{"formula": "cubic Zr3SnO8", "sg": "No. 215", "case": "neutral missing Zr atom (VZr)", "xc": "r²SCAN", "change in total cell magnetization due to one vacancy [Bohr magnetons]": 2}
{"formula": "orthorhombic TiPtSi", "sg": "No. 62", "case": "neutral missing Pt atom (VPt)", "xc": "r²SCAN", "change in total cell magnetization due to one vacancy [Bohr magnetons]": 0.00}
{"formula": "YInTe3", "sg": "Ama2", "case": "neutral Te vacancy", "xc": "r2SCAN+rVV10", "change in total cell magnetization due to one vacancy [Bohr magnetons]": 0.00}
{"formula": "orthorhombic NiCrO4", "sg": "No. 63", "case": "neutral missing O atom (VO)", "xc": "r²SCAN", "change in total cell magnetization due to one vacancy [Bohr magnetons]": 2}
{"formula": "Sr3In2(AsO4)4", "sg": "P21/c", "case": "neutral O vacancy", "xc": "HSE", "change in total cell magnetization due to one vacancy [Bohr magnetons]": 0.00}
{"formula": "rhombohedral CdSnO3", "case": "neutral missing Sn atom (VSn)", "xc": "r²SCAN", "change in total cell magnetization due to one vacancy [Bohr magnetons]": 0.00}
{"formula": "monoclinic ErIrO4", "sg": "No. 14", "case": "neutral missing O atom (VO)", "xc": "r²SCAN", "remark": "4f moments left out", "change in total cell magnetization due to one vacancy [Bohr magnetons]": 1.84}